First-principles data

| crystal | space group | case | theory | remark | result |
|---|---|---|---|---|---|
| rhombohedral ordered CdTe0.8S0.2 | R3m | - | QSGW | - | QSGW direct band gap 1.70 eV |
| Tl2TcBr2F4 | C2/m | - | r2SCAN+rVV10 shifted to the HSE06 gap | - | index of refraction at 589 nm for light polarized 26° from the c-axis 2.00; RI at 589 nm (along b) 2.08; real part of the refractive index at 589 nm with the electric field 23° off the a axis 2.35 |
| tetragonal YAgIn2 intermetallic | I4/mmm | - | r2SCAN | - | real part of the dielectric function at 633 nm -6.3; imaginary permittivity ε″ at 633 nm 22 |
| hexagonal zinc tin oxide (Zn2Sn3O8) | P6_3mc | - | r2SCAN | - | bulk modulus K 141 GPa |
| monoclinic Pd2AgAu intermetallic | P2/m | - | PBEsol | without LO-TO splitting | maximum zone-center phonon frequency (no LO-TO splitting) 208 cm⁻¹ |
| monoclinic rubidium cadmium palladium bromide (RbCdPdBr6) | C2 | - | HSE06 | - | magnitude of the largest Pd magnetic moment within atomic spheres 0.52 μB; magnitude of the largest Br magnetic moment within atomic spheres 0.15 μB |
| hexagonal AuIn intermetallic | P6_3/mmc | - | r2SCAN | - | unscreened plasma energy of the conduction electrons 7.92 eV; minimum unscreened plasma energy over polarizations 7.57 eV; lowest plasmon frequency 9.17 eV; −ε′/ε″ (633 nm) 1.1; solar absorptance of an opaque sample 21 %; luminous transmittance of a 10 nm thick film 21 % |
| rhombohedral F3 K3 O3 W1 | R3 | - | r2SCAN | - | conduction-band effective mass 2.81 m_e |
| rhombohedral magnesium rhodium germanide (Mg2Rh3Ge2) | R3m | - | r2SCAN | - | small-sphere absorption in water over the 400–700 nm range 22 μm²/μm³; small-sphere absorption in water over the 700–1350 nm range 6.8 μm²/μm³ |
| monoclinic Au2CuSn4 intermetallic | C2/m | 1 GPa | PBEsol | - | a-axis lattice constant 12.65 angstrom; b-axis lattice constant 4.261 angstrom; lattice constant c 5.842 angstrom; ρ 10.40 g/cm³; average distance from each atom to its closest neighbor 2.707 angstrom; avg. 1NN shell distance (Sn site) 3.050 angstrom |
| pyrite-type iridium dioxide | - | - | r2SCAN | - | unscreened plasma energy of the conduction electrons 3.13 eV; solar absorptance of an opaque sample 61 %; luminous transmittance of a 10 nm thick film 69 %; ⟨ε_2^inter⟩ (800–2500 nm) 17 |
| orthorhombic Au2 Ge1 Se4 Sr1 | I222 | - | HSE06+SOC | - | undoped a-axis Seebeck coefficient at 600 K -584 uV/K; undoped a-axis Seebeck coefficient at 900 K -394 uV/K; Seebeck coefficient S_b of the undoped material at 600 K -138 uV/K; Seebeck coefficient S_b of the undoped material at 900 K -90 uV/K; Seebeck coefficient S_c of the undoped material at 600 K 323 uV/K; Seebeck coefficient S_c of the undoped material at 900 K 240 uV/K |